Computed values

r²SCAN predicts that Mn₆RuPt (No. 123) has a Mn 3d contribution to N(E_F) in states per eV per Mn atom of 0.33, a Ru 4d contribution to N(E_F) in states per eV per Ru atom of 0.47 and a Pt 5d contribution to N(E_F) in states per eV per Pt atom of 0.11.

r2SCAN with HSE06 band edges predicts that Zn vacancy in ZnAl2Se4 (I-4) has a PL FWHM (300 K, electron capture, initial charge -1) of 0.35 eV.